Calculated properties

At the DFT (r2SCAN) level, LiTiCoH6 (F-43m, No. 216) shows a total magnetic moment of 2.00 μB/formula unit. According to DFT (r2SCAN), Ca4HoO(BO3)3 (Cm, No. 8) (remark: 4f moments left out) has a total magnetic moment of 0.00 μB/formula unit. According to HSE06+D3, RbNaTe (Pnma, No. 62) has a total magnetic moment of 0.00 μB/formula unit. According to DFT (r2SCAN), SrPt (Fm-3m, No. 225) has a total magnetic moment of 0.00 μB/formula unit.